Calculated properties

crystal, symmetry, system, theory, remark, change of net moment [μB]
ZnWO₄ (zinc tungsten oxide), C2/c, "neutral Zn vacancy (V_Zn), Zn-rich limit", r2SCAN+rVV10, -, 0.0
Be2GeSiP4, I-4, "neutral Ge vacancy, Ge-rich", r²SCAN, ends as P on Ge's site beside a vacancy of P, 0.0
Mn₂O₄Si, Pnma, "neutral O vacancy (V_O), 4c site (0.05, 0.25, 0.71), under O-rich conditions", r2SCAN+U, -, 0.0
CdGeO₃ ilmenite, R3̄, "neutral Cd vacancy (V_Cd), Cd-rich limit", r²SCAN, -, 0.0
MgCd₄S₅ (magnesium cadmium sulfide), I4̄, "neutral Cd vacancy (V_Cd), Cd-rich limit", r2SCAN+rVV10, -, 0.0
perovskite O₃TiY, -, "neutral O vacancy (V_O), under oxygen-rich conditions, 8d position at fractional coordinates 0.19, 0.56, 0.69", r2SCAN+U, -, 0.0
HgZn₂S₃ (mercury zinc sulfide), Fdd2, "neutral Zn vacancy (V_Zn), Wyckoff 8a, (x, y, z) = (0, 0, 1.0), Zn-rich chemical potentials", r²SCAN, -, 0.0
Zr3V3C, Fd-3m, "neutral V vacancy, site 32e at 0.2 0.2 0.2, V-rich", r²SCAN, -, 2
BiMnVO₅ (bismuth manganese vanadium oxide), P1̄, "neutral Bi vacancy (Vac_Bi), Bi-rich limit", r2SCAN+U, -, 1
CrVMoO₇ (chromium vanadium molybdenum oxide), P1̄, "neutral O vacancy (Vac_O), Wyckoff 2i, x = 0.21, y = 0.05, z = 0.6, oxygen-rich growth", r2SCAN+U, -, 2
Ba3Fe3NbSi2O14, P321, "neutral Si vacancy, Si-rich", r2SCAN+U, -, 2
Nb₃Al₂C (niobium aluminum carbide), P4₁32, "neutral Nb vacancy (V_Nb), Nb-rich limit", r²SCAN, -, 0.0